AM05 gives CuAl4InO8 in R3m a unit cell volume (hexagonal axes) of 420.8 Å³ and a number of formula units Z of 3.